Simulation summary

[DFT (r2SCAN)] PdGeF₆ [R-3, #148]: heat capacity at constant volume (50 K) = 30.4 J/(mol K), heat capacity at constant volume (100 K) = 74.4 J/(mol K), heat capacity at constant volume (200 K) = 133.6 J/(mol K), heat capacity at constant volume (298 K) = 161.6 J/(mol K), heat capacity at constant volume (600 K) = 188.0 J/(mol K), heat capacity at constant volume (1000 K) = 195.2 J/(mol K)
[DFT (r2SCAN)] ScCu₂O₄ [C2/c, #15]: heat capacity at constant volume (50 K) = 11.9 J/(mol K), heat capacity at constant volume (100 K) = 46.2 J/(mol K), heat capacity at constant volume (200 K) = 102.2 J/(mol K), heat capacity at constant volume (298 K) = 132.3 J/(mol K), heat capacity at constant volume (600 K) = 161.7 J/(mol K), heat capacity at constant volume (1000 K) = 170.1 J/(mol K)
[DFT (r2SCAN)] HgAg₂SiSe₂S₂ [C2, #5]: heat capacity at constant volume (50 K) = 82.4 J/(mol K), heat capacity at constant volume (100 K) = 129.6 J/(mol K), heat capacity at constant volume (200 K) = 169.6 J/(mol K), heat capacity at constant volume (298 K) = 184.0 J/(mol K), heat capacity at constant volume (600 K) = 195.2 J/(mol K), heat capacity at constant volume (1000 K) = 197.6 J/(mol K)
[DFT (r2SCAN)] R-Nb2O5 [C2/m]: heat capacity at constant volume (50 K) = 16.8 J/(mol K), heat capacity at constant volume (100 K) = 53.9 J/(mol K), heat capacity at constant volume (200 K) = 105.0 J/(mol K), heat capacity at constant volume (298 K) = 130.9 J/(mol K), heat capacity at constant volume (600 K) = 159.6 J/(mol K), heat capacity at constant volume (1000 K) = 168.7 J/(mol K) [experimental value: Nb2O5 (phase not stated): heat capacity = 133.5 J/(mol K)]
[DFT (r2SCAN)] Al₃LiCs₂F₁₂ [R-3m, #166]: heat capacity at constant volume (50 K) = 79 J/(mol K), heat capacity at constant volume (100 K) = 166 J/(mol K), heat capacity at constant volume (200 K) = 293 J/(mol K), heat capacity at constant volume (298 K) = 358 J/(mol K), heat capacity at constant volume (600 K) = 421 J/(mol K), heat capacity at constant volume (1000 K) = 439 J/(mol K)
[r2SCAN+rVV10] ordered Sn₀.₂₅Ge₀.₇₅S [Pm, #6]: heat capacity at constant volume (50 K) = 15.8 J/(mol K), heat capacity at constant volume (100 K) = 30.6 J/(mol K), heat capacity at constant volume (200 K) = 43.0 J/(mol K), heat capacity at constant volume (298 K) = 46.6 J/(mol K), heat capacity at constant volume (600 K) = 49.0 J/(mol K), heat capacity at constant volume (1000 K) = 49.6 J/(mol K)
[DFT (r2SCAN)] Rb₂Sr₂C₃O₉ [I2₁3, #199]: heat capacity at constant volume (50 K) = 90 J/(mol K), heat capacity at constant volume (100 K) = 176 J/(mol K), heat capacity at constant volume (200 K) = 237 J/(mol K), heat capacity at constant volume (298 K) = 272 J/(mol K), heat capacity at constant volume (600 K) = 338 J/(mol K), heat capacity at constant volume (1000 K) = 371 J/(mol K)
[DFT (r2SCAN)] NbO2 [P21/c]: heat capacity at constant volume (50 K) = 4.8 J/(mol K), heat capacity at constant volume (100 K) = 18.3 J/(mol K), heat capacity at constant volume (200 K) = 43.2 J/(mol K), heat capacity at constant volume (298 K) = 56.7 J/(mol K), heat capacity at constant volume (600 K) = 69.3 J/(mol K), heat capacity at constant volume (1000 K) = 72.9 J/(mol K) [experimental value: NbO2 (α, I41/a): heat capacity = 57.48 J/(mol K) (298.15 K)]
[r2SCAN+rVV10] BiAsO₃ [P2₁/c, #14]: heat capacity at constant volume (50 K) = 27.0 J/(mol K), heat capacity at constant volume (100 K) = 52.0 J/(mol K), heat capacity at constant volume (200 K) = 82.5 J/(mol K), heat capacity at constant volume (298 K) = 99.5 J/(mol K), heat capacity at constant volume (600 K) = 117.0 J/(mol K), heat capacity at constant volume (1000 K) = 121.5 J/(mol K)
[r2SCAN+rVV10] Cd4Te3Se [P-43m]: heat capacity at constant volume (50 K) = 101.6 J/(mol K), heat capacity at constant volume (100 K) = 160.0 J/(mol K), heat capacity at constant volume (200 K) = 188.0 J/(mol K), heat capacity at constant volume (298 K) = 194.4 J/(mol K), heat capacity at constant volume (600 K) = 198.4 J/(mol K), heat capacity at constant volume (1000 K) = 199.2 J/(mol K)
[DFT (r2SCAN)] LiSbS₂ [C2/c, #15]: heat capacity at constant volume (50 K) = 33.2 J/(mol K), heat capacity at constant volume (100 K) = 63.6 J/(mol K), heat capacity at constant volume (200 K) = 86.8 J/(mol K), heat capacity at constant volume (298 K) = 93.6 J/(mol K), heat capacity at constant volume (600 K) = 98.0 J/(mol K), heat capacity at constant volume (1000 K) = 99.2 J/(mol K)
[DFT (r2SCAN)] CsGa₃Se₂O₆F₆ [P6₃mc, #186]: heat capacity at constant volume (50 K) = 76 J/(mol K), heat capacity at constant volume (100 K) = 167 J/(mol K), heat capacity at constant volume (200 K) = 292 J/(mol K), heat capacity at constant volume (298 K) = 355 J/(mol K), heat capacity at constant volume (600 K) = 419 J/(mol K), heat capacity at constant volume (1000 K) = 437 J/(mol K)